Calculated properties

| Formula | Symmetry | Method | Diffusion Monte Carlo cohesive energy [eV atom⁻¹] |
|---|---|---|---|
| BeAl2SiN4 | Pmn2_1 | diffusion Monte Carlo on cohesion (with LDA's fixed nodes) | 5.842 |
| Cs2NaAl3F12 | R-3m | diffusion Monte Carlo on cohesion (with LDA's fixed nodes) | 5.038 |
| Sr3P14 | P21/c | diffusion Monte Carlo on cohesion (with LDA's fixed nodes) | 3.58 |
| BaMg3Si4O12 | C2 | diffusion Monte Carlo on cohesion (with LDA's fixed nodes) | 6.04 |